Computed values

Crystal	Symmetry	Case	Theory	Remark	Result
Y2Au4Zn3	Cmce	-	r²SCAN	-	field gradient Vzz (Y) 2.24 ×10²¹ V/m²; field gradient's asymmetry (Y) 0.06
SrSiO3	P-1	O vacancy, site 2i at 0.43 0.37 0.4	DD-RSH-CAM	further charges may be stable	transition level above valence band (+2/0) 4.78 eV; transition level below conduction band (+2/0) 3.78 eV
Hf6ON	P-31c	-	r²SCAN	metallic, and in good metals electrons carry most of the heat	bulk over shear modulus 1.89; longitudinal sound speed 4.53 km/s; transverse sound speed 2.52 km/s; mean sound speed 2.81 km/s; Debye temperature 324 K; minimum lattice thermal conductivity 0.80 W/(m K)
Zr12In3Bi	Pmmm	-	r²SCAN	-	states at Fermi level with spin-orbit coupling 0.95 per eV per atom